DFT results

## Al2SiTe in I-42d, no. 122, at 300 K
r²SCAN+rVV10 results
phonon thermal conductivity: 16 W/(m·K)
κ_L (isotopically pure): 17 W/(m·K)
lattice thermal conductivity of a polycrystal with 100 nm grains: 6.0 W/(m·K)
phonon thermal diffusivity: 12 mm²/s
ρc_v: 1.39 MJ/(m³ K)
anharmonic phonon line width in % of frequency (heat-capacity-weighted average): 0.68

## Sn2GeSi in I-42d, no. 122, at 600 K
r2SCAN results
lattice thermal conductivity κ_L in the a direction: 26 W/(m·K)
b-direction phonon thermal conductivity k_ph: 26 W/(m·K)
c-axis phonon thermal conductivity k_ph: 24 W/(m·K)